| Formula | Space group | Method | Result |
|---|---|---|---|
| Cs3YTh2Te6 | C2/m | r2SCAN+rVV10 | unit cell volume 944.9 Å³; number of atoms in the cell 24 |
| Al2 Cu2 Y1 Zr1 | P-6m2, hexagonal | PBEsol | unit cell volume 107.7 Å³; number of atoms in the cell 6 |
| Au1 Ni1 | R-3m, rhombohedral | PBEsol | unit cell volume (hexagonal axes) 84.88 Å³; number of atoms in the cell 6; volume per atom 14.15 Å³ |
| Cu2 F8 Zr1 | I422, tetragonal | r2SCAN+D3(BJ)-ATM | unit cell volume (22 atoms) 277.1 Å³; volume per atom 12.60 Å³ |
| O42 Sn27 Ti1 | R3, rhombohedral | rev-vdW-DF2 | unit cell volume (hexagonal axes, 210 atoms) 3625 Å³; volume per atom 17.26 Å³ |
| Cu4 Ru1 Ti3 | P4/mmm, tetragonal | MACE-MPA-0 (machine-learned potential) | unit cell volume 110.4 Å³; number of formula units Z 1 |
| WC-type ZrSe | P-6m2 | PBEsol | unit cell volume (2 atoms) 38.91 Å³ |
| Al6 O12 Te1 | R-3, rhombohedral | PBEsol | unit cell volume (hexagonal axes, 57 atoms) 521.2 Å³ |
| Zr2TeSe3Cl4 | Cm | rVV10 | unit cell volume 525.7 Å³; number of atoms in the cell 20 |
| Ga4 N1 P3 | P3m1, trigonal | PET-OMAD-S (machine-learned potential) | unit cell volume (Z = 1) 142.4 Å³ |
| Al8 N8 Sn5 | P3m1, trigonal | r2SCAN | unit cell volume (42 atoms) 599.3 Å³ |
| Br5 Cd1 K2 Rb1 | I4/mcm, tetragonal | r2SCAN+rVV10 | unit cell volume (Z = 4) 1188 Å³ |